When MnIr3 (space group C2/m) is calculated with r²SCAN + SOC, the magnetic anisotropy constant is 3.20 MJ/m³ and the magnetic anisotropy energy is 1.1 meV per magnetic atom. When Fe3Co2Ir3 (space group R-3m) is calculated with r2SCAN, the bulk modulus is 236 GPa. We ran r²SCAN + SOC on Zn5Se4S (space group R3m) and found that its undoped conductivity over relaxation time (900 K) is 6.2e-05 ×10¹⁸ per Ω m s. When MgCu5Al2 (space group P4/mmm) is calculated with r2SCAN, the reflectance (450 nm) is 57 %, the reflectance (550 nm) is 48 %, the reflectance (633 nm) is 37 % and the reflectance (650 nm) is 43 %. We ran AM05 on La2Mn2CGe2 (space group C2/m) and found that its calculated band gap is 0.00 eV. When La3Ir2Ge4 (space group C2/m) is calculated with r2SCAN, the colour CIELAB (L*) is 71, the colour CIELAB (a*) is -1, the colour CIELAB (b*) is -2 and the colour CIELAB (C*) is 2. When MgNi2TeO6 (space group P21/c) is calculated with r²SCAN+U, the rms displacement along one axis at 0 K (Mg) is 0.062 Å, the rms displacement along one axis at 0 K (Ni) is 0.041 Å, the rms displacement along one axis at 0 K (Te) is 0.027 Å and the rms displacement along one axis at 0 K (O) is 0.053 Å. We ran HSE06 on CaY2Po4 (space group P2/m) and found that its calculated least direct gap is 0.95 eV. We ran r²SCAN+U on Co2IrO4 (space group Pmn2_1) and found that its formation energy is -1.14 eV per atom. When Sc3Zr3FeSb2 (space group P-62m) is calculated with r2SCAN, the density is 5.89 g/cm³. When Ag5SnSe6 (space group C2/m) is calculated with r2SCAN, the width of hyperbolic range is 0.00 eV and the mean interband ε2 from 800 to 2500 nm is 30. We ran r2SCAN on Sr4LaIn5 (space group P4/mmm) and found that its volume is 32.9 Å³ per atom. We ran r2SCAN on VCr (space group Imma) and found that its quadrupole coupling size (Cr) is 1.51 MHz and its highest NQR line (Cr) is 0.802 MHz. When NiRh6Pt (space group C2/m) is calculated with r²SCAN + SOC, the magnetic anisotropy constant is 0.57 MJ/m³ and the magnetic anisotropy energy is 0.38 meV per magnetic atom. We ran r2SCAN on YbRhCu (space group Imma) and found that its mean Bader basin volume (Yb) is 15.1 Å³, its mean Bader basin volume (Rh) is 20.1 Å³ and its mean Bader basin volume (Cu) is 14.5 Å³. We ran r2SCAN on Hf4C2N (space group C2/m) and found that its elastic constant (C11) is 370 GPa, its elastic constant (C12) is 113 GPa, its elastic constant (C13) is 127 GPa, its elastic constant (C22) is 435 GPa, its elastic constant (C23) is 88.9 GPa and its elastic constant (C33) is 393 GPa. We ran r2SCAN on the CaAgZn (20-1) surface (space group C2/m) and found that its work function is 2.88 eV. Experimentally, Ag2CdSnSe4 (orthorhombic, Cmc21) has a formation enthalpy of -300.8 kJ/mol (298 K, EMF). We ran r2SCAN on Ag2CdSnSe4 (space group P2/m) and found that its formation energy is -0.36 eV per atom. We ran r²SCAN with HSE06 band edges on antisite zinc on the phosphorus sublattice in NaZnP (space group P4/nmm) (in the growth that favours it most) and found that its formation energy with Fermi level at valence band top (charge +3) is 1.67 eV, its formation energy with Fermi level at valence band top (charge +2) is 1.49 eV, its formation energy with Fermi level at valence band top (charge +1) is 1.54 eV, its formation energy with Fermi level at valence band top (charge 0) is 2.09 eV, its formation energy with Fermi level at valence band top (charge -1) is 3.11 eV and its formation energy with Fermi level at valence band top (charge -2) is 4.37 eV. We ran HSE06 on C4H14F4N2Si (space group P2_1/c) and found that its calculated least direct gap is 8.96 eV and its calculated band gap with spin-orbit coupling is 8.96 eV. We ran r2SCAN on CaTa2O6 (space group P-31m) and found that its hole mass (in the ab plane) is 4.0 m_e and its hole mass (along c) is 2.8 m_e. We ran r²SCAN+rVV10 on LiPtCl4 (space group C2/c) and found that its electron mass (along b) is 9.7 m_e, its electron mass (at 18° from c) is 20 m_e and its electron mass (at 18° from the normal to the bc plane) is 40 m_e. We ran r2SCAN on a neutral gadolinium-site vacancy in Gd3BiO3 (space group C2/m) (site 4i at 0.13 0 0.9, Gd-rich) and found that its formation energy is 2.43 eV. When LiTaIrAl (space group F-43m) is calculated with HSE06, the calculated smallest direct gap is 2.077 eV and the hole mass (harmonic mean over directions) is 0.306 m_e.